Calculated properties

Crystal; Space group; Method; Remark; Result
Au; R-3m; EAM (force field); -; "volume of the unit cell (hexagonal axes) 152.7 Å³; number of atoms in the cell 9"
RuWO₅; I4mm; PBEsol; -; "conventional cell volume 234.5 Å³; number of formula units Z 2; volume per atom 16.75 Å³"
ZrPdGe; P-62m; HSE03; -; "volume of the conventional unit cell 154.3 Å³; number of atoms in the cell 9"
Sr₃La₂Sb₄; P4₁2₁2; r2SCAN; -; "unit cell volume 1267 Å³; number of atoms in the cell 36"
beta-MoNi₄; -; r2SCAN; -; unit cell volume (10 atoms) 113.3 Å³
InGaS₂; P-6m2; MACE-MPA-0+D3(BJ) (machine-learned potential); -; "unit cell volume 194.3 Å³; number of atoms in the cell 8; volume per atom 24.29 Å³"
SnSi3C2Ge2; Cmm2; PET-OMat-S (machine-learned potential); -; "unit cell volume 267.5 Å³; number of atoms in the cell 16"
Na4CuO4; I4/m; r2SCAN; -; "unit cell volume (18 atoms) 237.2 Å³; volume per atom 13.18 Å³"
MoCo₄Ga₃; I4/mmm; PET-OMat-S (machine-learned potential); -; "unit cell volume 199.8 Å³; number of formula units Z 2; volume per atom 12.49 Å³"
RbMg₂Mn₂As₃; P4mm; r2SCAN; -; "unit cell volume 196.2 Å³; number of formula units Z 1"
ZrNiCuAl; F-43m; r2SCAN; -; "cell volume 231.4 Å³; number of formula units Z 4"
MnS₂; Pnnm; PBEsol; not the ground state; "conventional cell volume 80.47 Å³; number of atoms in the cell 6; volume per atom 13.41 Å³"
TiTa₂NbO₈; C2/m; PBE; -; "volume of the conventional unit cell 281.7 Å³; number of atoms in the cell 24"
delta-Y₂S₃; P2₁/m; PBE0; -; "cell volume V 713.1 Å³; number of atoms in the cell 30"
SrTi2Nb2O6; P4/mmm; r2SCAN; -; "unit cell volume 134.3 Å³; number of formula units Z 1"
Y6FeSb2; P-62m; r2SCAN; -; "conventional cell volume 247.8 Å³; number of atoms in the cell 9"
CaMgZn₄As₄; P2/m; PET-MAD-S 1.6+D3(BJ) (machine-learned potential); -; "unit-cell volume (Z = 1) 195.5 Å³; volume per atom 19.55 Å³"
ZnGa2Bi2; P4/mbm; r2SCAN; -; "unit cell volume 246.0 Å³; number of atoms in the cell 10"
Zn₂In₂Se₅; R3m; r2SCAN+rVV10; -; "conventional cell volume (hexagonal axes) 677.7 Å³; number of formula units Z 3"
Ba₃Y₂P₄; P-1; r2SCAN; -; volume of the unit cell (72 atoms) 2345 Å³
ScHfTe₄; P2/m; r2SCAN+rVV10; -; "conventional cell volume 182.5 Å³; number of formula units Z 1; volume per atom 30.42 Å³"
BaSrV₂O₆; P6₃/mmc; PBE+U; -; "volume of the unit cell 261.0 Å³; number of atoms in the cell 20"
Ta₄Nb; I4/m; r2SCAN; -; "volume of the conventional unit cell 180.4 Å³; number of formula units Z 2; volume per atom 18.04 Å³"
ZrGaAlSi; I4/mmm; r2SCAN; -; volume of the conventional unit cell (16 atoms) 265.0 Å³